Task: estimate the PBEsol, harmonic, at constant volume result for Al8 Ba3 Sr1 (space group P4/mmm, tetragonal).
Answer: constant-volume heat capacity at 298 K (PBEsol, harmonic approximation) 280 J/(mol K)

Q: What does PBEsol, harmonic, at constant volume give for K1 La1 O2 (space group R-3m, rhombohedral)?
A: The constant-volume heat capacity at 298 K (PBEsol, harmonic approximation) is 90.0 J/(mol K).

Task: estimate the PBEsol, harmonic, at constant volume result for Na11Te4F3 (space group I-4m2).
Answer: constant-volume heat capacity at 298 K (PBEsol, harmonic approximation) 428 J/(mol K)

Q: What does PBEsol, harmonic, at constant volume give for Mo3 Rb1 Te3 (space group P63/m, hexagonal)?
A: The constant-volume heat capacity at 298 K (PBEsol, harmonic approximation) is 165.9 J/(mol K).

Task: estimate the PBEsol, harmonic, at constant volume result for Al1 Zr1 (space group P-6m2, hexagonal).
Answer: constant-volume heat capacity at 298 K (PBEsol, harmonic approximation) 45.6 J/(mol K)

Task: estimate the PBEsol, harmonic, at constant volume result for As1 Cd1 Cs1 (space group P63/mmc, hexagonal) (element: Cs).
Answer: constant-volume heat capacity at 298 K (PBEsol, harmonic approximation) 73.2 J/(mol K)

Task: estimate the PBEsol, harmonic, at constant volume result for Nd1 O1 Sb1 Zn1 (space group P4/nmm, tetragonal).
Answer: constant-volume heat capacity at 298 K (PBEsol, harmonic approximation) 91.6 J/(mol K)

Task: estimate the PBEsol, harmonic, at constant volume result for Ag1 C4 Ca1 Na1 (space group R3m, rhombohedral).
Answer: constant-volume heat capacity at 298 K (PBEsol, harmonic approximation) 139.3 J/(mol K)

Q: What does PBEsol, harmonic, at constant volume give for H1 La1 O2 (space group P21, monoclinic)?
A: The constant-volume heat capacity at 298 K (PBEsol, harmonic approximation) is 70.0 J/(mol K).

Task: estimate the PBEsol, harmonic, at constant volume result for Chevrel-phase SnMo6S8.
Answer: constant-volume heat capacity at 298 K (PBEsol, harmonic approximation) 332 J/(mol K)

Q: What does PBEsol, harmonic, at constant volume give for Al1 C1 O1 Sc1 (space group R-3m, rhombohedral)?
A: The constant-volume heat capacity at 298 K (PBEsol, harmonic approximation) is 71.6 J/(mol K).

Q: What does PBEsol, harmonic, at constant volume give for B1 Cu1 Li2 Sb2 (space group P-4m2, tetragonal) (element: Sb)?
A: The constant-volume heat capacity at 298 K (PBEsol, harmonic approximation) is 131.4 J/(mol K).

Task: estimate the PBEsol, harmonic, at constant volume result for Ag2 Ba1 S2 (space group P-3m1, trigonal) (element: Ag).
Answer: constant-volume heat capacity at 298 K (PBEsol, harmonic approximation) 119.5 J/(mol K)

Task: estimate the PBEsol, harmonic, at constant volume result for H4 Ta1 Ti1 (space group I41/amd, tetragonal) (element: H).
Answer: constant-volume heat capacity at 298 K (PBEsol, harmonic approximation) 54.6 J/(mol K)

Q: What does PBEsol, harmonic, at constant volume give for Cu2 Rb2 S4 Zr1 (space group P42/mcm, tetragonal) (element: Cu)?
A: The constant-volume heat capacity at 298 K (PBEsol, harmonic approximation) is 208.8 J/(mol K).

Task: estimate the PBEsol, harmonic, at constant volume result for Re1 Ta3 Tc2 (space group P-3m1, trigonal).
Answer: constant-volume heat capacity at 298 K (PBEsol, harmonic approximation) 140.4 J/(mol K)

Task: estimate the PBEsol, harmonic, at constant volume result for rhombohedral perovskite PrAlO3.
Answer: constant-volume heat capacity at 298 K (PBEsol, harmonic approximation) 93.0 J/(mol K)

Q: What does PBEsol, harmonic, at constant volume give for CaGeSe2 (space group R-3m)?
A: The constant-volume heat capacity at 298 K (PBEsol, harmonic approximation) is 96.4 J/(mol K).

Q: What does PBEsol, harmonic, at constant volume give for Li2 Ni1 P2 (space group I-4m2, tetragonal)?
A: The constant-volume heat capacity at 298 K (PBEsol, harmonic approximation) is 104.5 J/(mol K).

Q: What does PBEsol, harmonic, at constant volume give for B2 Na1 O6 Ta1 (space group R-3, rhombohedral)?
A: The constant-volume heat capacity at 298 K (PBEsol, harmonic approximation) is 161 J/(mol K).

Task: estimate the PBEsol, harmonic, at constant volume result for Cs1 Ho1 Te3 Zn1 (space group Cmcm, orthorhombic).
Answer: constant-volume heat capacity at 298 K (PBEsol, harmonic approximation) 146.4 J/(mol K)

Q: What does PBEsol, harmonic, at constant volume give for Hf1 La3 Sb5 (space group P63/mcm, hexagonal)?
A: The constant-volume heat capacity at 298 K (PBEsol, harmonic approximation) is 218.7 J/(mol K).

Q: What does PBEsol, harmonic, at constant volume give for L12 YAl3 (element: Al)?
A: The constant-volume heat capacity at 298 K (PBEsol, harmonic approximation) is 90.8 J/(mol K).

Q: What does PBEsol, harmonic, at constant volume give for half-Heusler ScPtSb (element: Sb)?
A: The constant-volume heat capacity at 298 K (PBEsol, harmonic approximation) is 70.8 J/(mol K).